Simulation summary

## C11H13ON4Cl (P1)
HSE06 hybrid DFT results
computed least direct gap: 4.28 eV
computed band gap with spin-orbit coupling: 4.13 eV

## MnSn2Se3 (Pnma)
r2SCAN+rVV10 results
electrons per atom (filled shells, Mn 3d): 5.3
band centre from the valence band top (filled shells, Mn 3d): -3.28 eV
electrons per atom (filled shells, Sn 5s): 1.9
band centre from the valence band top (filled shells, Sn 5s): -6.17 eV
electrons per atom (filled shells, Sn 5p): 1.7
electrons per atom (filled shells, Se 4p): 4.7

## La2Rh3ZnP4 (P-4m2)
r2SCAN meta-GGA results
interband ε2 (3 eV): 12
interband ε2 (5 eV): 9.3

## Fe5GaGe2 (I4/mmm)
r2SCAN, with independent particles results
film's extinction coefficient k at 365 nm: 2.26
film's refractive index n at 365 nm: 2.42

## Ta4InC3 (P63/mmc)
r2SCAN meta-GGA results
field gradient Vzz (In): -20.8 ×10²¹ V/m²
field gradient's asymmetry (In): 0.00
quadrupole coupling size (In): 388 MHz
highest NQR line (In): 64.6 MHz

## amorphous Hf50Zr29Y21 oxide
r2SCAN+rVV10 results
remark: a learned potential made the glass
density: 7.38 g/cm³

## ZrV2Ga4 (I4/mmm), neutral Zr vacancy (Vac_Zr), Zr-rich
r2SCAN meta-GGA results
defect formation energy: 2.28 eV

## Cu2SiTe3 (Cc)
r2SCAN+rVV10 results
gap slope with pressure: 22.6 meV/GPa
computed gap slope with log volume: -1.39 eV
computed least direct gap slope with log volume: -3.55 eV
hydrostatic bulk modulus: 61.7 GPa